Sn5Bi [P6/mmm] by DFT-r2SCAN → imaginary part of the interband dielectric function at 3 eV 5.6, imaginary part of the interband dielectric function at 5 eV 3.9